SevenNet-l3i5 (machine-learned potential) predicts that Co4Hf2SiGe3 (space group Amm2) has a unit-cell volume (20 atoms) of 286.1 Å³ and a volume per atom of 14.31 Å³.